DFT results

Ga2Mo3VC2 in P3m1 was studied in DFT-PBEsol, where its unit cell volume (8 atoms) equals 101.1 Å³.

AlNiTm4 in F-43m was studied in DFT (r2SCAN), where its unit cell volume equals 2253 Å³, its number of atoms in the cell equals 96 and its volume per atom equals 23.47 Å³.

CdZnSSe in Cm was studied in Stillinger-Weber (force field), where its unit cell volume equals 380.5 Å³ and its number of atoms in the cell equals 16.

hexagonal NiCoP was studied in MACE-MPA-0 (machine-learned potential), where its unit cell volume equals 97.24 Å³ and its number of atoms in the cell equals 9.

Within AM05, alpha-MoSi2 is found to have a unit cell volume (6 atoms) of 79.08 Å³.

Within GFN1-xTB (tight binding), SnNi2Co2Si7 in Fmm2 is found to have a unit cell volume (48 atoms) of 690.5 Å³.

NiCoSi2 in P21 was studied in DFT-PBEsol, where its unit cell volume equals 86.29 Å³ and its number of formula units Z equals 2.

Zr2PbSrO6 in I-42m was studied in DFT-PBEsol, where its unit cell volume (Z = 2) equals 276.9 Å³.